Calculated properties

At the r2SCAN level, CaAl2O4 (P21/m) shows an O rms displacement ⟨u²⟩^(1/2) per Cartesian component at 0 K of 4.9 pm, an O rms displacement ⟨u²⟩^(1/2) per Cartesian component at room temperature of 6.3 pm, an Al rms displacement ⟨u²⟩^(1/2) per Cartesian component at 0 K of 4.1 pm, an Al rms displacement ⟨u²⟩^(1/2) per Cartesian component at room temperature of 5.6 pm, a Ca rms displacement ⟨u²⟩^(1/2) per Cartesian component at 0 K of 4.5 pm and a Ca rms displacement ⟨u²⟩^(1/2) per Cartesian component at room temperature of 7.0 pm. At the r2SCAN level, O9S2Zn3 (P21/m) shows a 3d orbital population per Zn atom (occupied states) of 9.9, a VBM-referenced center of mass of the occupied Zn 3d partial DOS of -4.29 eV, a 3p orbital population per S atom (occupied states) of 1.2, a VBM-referenced center of mass of the occupied S 3p partial DOS of -6.74 eV, a 2p orbital population per O atom (occupied states) of 5.0 and a VBM-referenced center of mass of the occupied O 2p partial DOS of -3.42 eV. According to PBEsol, CoIrMnV (Pmmm) has a net spin moment of 0.3 μB/atom. According to PBEsol, GeS2 (I-42d) (+2.4% biaxial strain in the (110) plane, other dimensions held) (remark: without LO-TO splitting) has an ω_max(Γ) of 387 cm^-1. According to r2SCAN, YbCmV2O8 (I-4m2) has a mh* (ab plane) of 16 m_e and a hole mass parallel to the c-axis of 6.4 m_e. According to HSE06, Mo2Se4Te2W (P3m1) has a high-frequency dielectric constant of 12.6, a refractive index n of 3.55, a refractive index anisotropy (Δn) of 1.569, a below-bandgap Fresnel reflectance of 0.314 and an electronic polarizability volume of 39.1 Å³ per formula unit. At the r2SCAN with HSE06 band edges level, a nitrogen monovacancy (VN) in LiN3Si2 (Cmc21) (site 4a at 0 0.23 0.57) (remark: further charges may be stable) shows a (−/2−) level relative to the valence band maximum of 5.53 eV, a (−/2−) level's depth below the conduction band minimum of 0.98 eV, a (2−/3−) level relative to the valence band maximum of 5.70 eV and a (2−/3−) level's depth below the conduction band minimum of 0.81 eV. At the r2SCAN level, La2MgGa7 (P-4m2) shows an ωp (E ∥ a) of 4.2 eV and a ħω_p,c of 4.3 eV. At the r2SCAN with HSE06 band edges level, oxygen-site carbon (CO) in DyFO (R-3m) (in the growth that favours it most) (remark: further charges may be stable) shows an E_form (EF at midgap) of 4.02 eV. According to EV93, IrSiU (Pnma) (+0.5% biaxial strain in the (001) plane) has an average DOS within approximately ±0.4 eV of the Fermi level of 1.487 states/eV per atom, a spin polarization around the Fermi energy of 49.64 % and a largest single-site spin moment (m_max) of 1.409 μ_B. At the r2SCAN+rVV10 level, BaPd2GeSe4 (I-42m) shows an unscreened plasma energy of the conduction electrons of 1.92 eV, a minimum unscreened plasma energy over polarizations of 1.65 eV, an energy of the lowest plasmon mode of 14.44 eV, a solar absorptivity of the opaque material of 65 %, a luminous transmittance T_lum for a 10 nm thin film of 55 % and a hyperbolic bandwidth of 0.00 eV. At the r2SCAN level, Hf2N4VZr (Pmmm) (on the lattice of Hf2ZrTiN4) shows a mean NN distance of 2.216 angstrom and a mean bond length between the V site and its 6 nearest neighbours of 2.218 angstrom. At the r2SCAN level, Hf3Nb3Sn2 (R32) shows an average Bader volume per Hf atom of 16.9 Å^3, an average Bader volume per Nb atom of 19.8 Å^3 and an average Bader volume per Sn atom of 25.4 Å^3. According to r2SCAN+U, K2NiZr2F12·6H2O (P21/c) has a TCW of -0.34 K. According to r2SCAN, AlCoNd3S7 (P63) (remark: 4f levels left out) has an E_hull of 12 meV/atom, a density ρ of 4.69 g/cm^3 and a μ_net without 4f moments of 0.00 μB per formula unit. According to r2SCAN, BaCa2O8V2 (R-3) (at 600 K) has a lattice contribution to the thermal conductivity parallel to a of 1.3 W/m-K, a lattice thermal conductivity κl in the b direction of 1.3 W/m-K and a lattice part of the thermal conductivity along c of 1.6 W/m-K. At the r2SCAN+rVV10 level, AgBF6Pb (P1) shows an E_f of -2.5 eV atom⁻¹. At the r2SCAN+rVV10 with HSE06 band edges level, hexagonal MgTe (10-10) deposited on orthorhombic YF3 (101) shows a VBO (MgTe relative to YF3) of 5.91 eV and a CBO (MgTe relative to YF3) of -1.29 eV. According to r2SCAN, WRe2N (P3m1) has a density ρ of 18.93 g/cm^3, a cohesive energy (E_coh) of 7.11 eV atom⁻¹ and a density of states at the Fermi level of 0.401 per eV per atom. At the PBEsol level, a neutral Mg vacancy (site 7 of 7) in Mg14GaSn (Amm2) (32-atom cell, from the pure elements) shows an energy of formation of 0.7 eV. At the r2SCAN level, BCuHg2S4(100) (I-4) (S-terminated, with S beneath, from the bulk band edges) shows a surface EA of 4.5 eV. According to PET-OMat-S (machine-learned potential), AlNi (R-3m) has a Hill shear modulus of 52.79 GPa, an E_VRH of 140.2 GPa, an elastic stiffness coefficient c11 of 194.8 GPa, an elastic stiffness coefficient c12 of 94.25 GPa, an elastic stiffness coefficient c13 of 87.41 GPa and an elastic stiffness coefficient c33 of 314.6 GPa. Experimentally, AlNi (B2, Pm-3m) has a shear modulus of 71.5 GPa (298 K) and a Young's modulus of 206 GPa. At the r2SCAN with HSE06 band edges level, interstitial oxygen (O_i) in Ga2O4Sr (P21/c) shows a (+/0) level relative to the valence band maximum of 1.41 eV, a (+/0) level's depth below the conduction band minimum of 3.52 eV, a (0/−) level relative to the valence band maximum of 2.99 eV, a (0/−) level's depth below the conduction band minimum of 1.94 eV, a (−/2−) level relative to the valence band maximum of 3.05 eV and a (−/2−) level's depth below the conduction band minimum of 1.89 eV. According to r2SCAN, BiAuP2S6 (R3) has a density ρ of 4.54 g/cm^3, a decomposition energy ΔEd (compound minus competing phases) of 21 meV/atom and a cohesive energy (E_coh) of 3.31 eV atom⁻¹.